Computed values

Fe8RuS8 (space group Fm-3m) by r²SCAN => E above hull 31 meV per atom, cohesion energy 4.44 eV/atom, DOS at EF 0.34 per eV per atom, γ_band 13.8 mJ/(mol K²), theoretical density 4.83 g cm⁻³
tetragonal HoRu2Si2 (space group #139) by PBEsol+DMFT => electronic specific heat coefficient 5.605 mJ/(mol K²)
MnFePtAl3 (space group I4/mmm) by PBEsol+DMFT => electronic specific heat coefficient 51.762 mJ/(mol K²)
Ir2Zn (space group Cm) by r²SCAN => E above hull 38 meV per atom, cohesion energy 5.36 eV/atom, DOS at EF 0.67 per eV per atom, γ_band 4.74 mJ/(mol K²), theoretical density 17.8 g cm⁻³, formation enthalpy with spin-orbit coupling -0.125 eV/atom
monoclinic CrOTe2Y (space group #12) by r²SCAN => isochoric heat capacity CV at T = 50 K 40.0 J/(mol K), isochoric heat capacity CV at T = 100 K 75.5 J/(mol K), isochoric heat capacity CV at T = 200 K 104.5 J/(mol K), isochoric heat capacity CV at T = 298 K 114.0 J/(mol K), isochoric heat capacity CV at T = 600 K 122.0 J/(mol K), isochoric heat capacity CV at T = 1000 K 123.5 J/(mol K)
tetragonal GaMnV (space group #107) by PBEsol+DMFT => electronic specific heat coefficient 14.148 mJ/(mol K²)
orthorhombic MoPtRuW (space group #47) by PBEsol+DMFT => electronic specific heat coefficient 6.112 mJ/(mol K²)
double perovskite CoIrLa2O6 by r2SCAN+U => phonon entropy at 50 K 18 J/(mol K), phonon entropy at 100 K 64 J/(mol K), phonon entropy at 200 K 157 J/(mol K), phonon entropy at 298 K 233 J/(mol K), phonon entropy at 600 K 389 J/(mol K), phonon entropy at 1000 K 513 J/(mol K)